Calculated properties

Crystal, Space group, Theory, Result
CuRe2O8 (cupric perrhenate), P-1, r2SCAN+U+rVV10, average Bader volume of Cu 8.7 Å^3; average Bader volume of Re 11.7 Å^3; average Bader volume of O 16.1 Å^3
Ca4MgB3N6, Im-3m, r²SCAN, average Bader volume of Ca 12.7 Å^3; average Bader volume of Mg 4.7 Å^3; average Bader volume of B 3.6 Å^3; average Bader volume of N 18.9 Å^3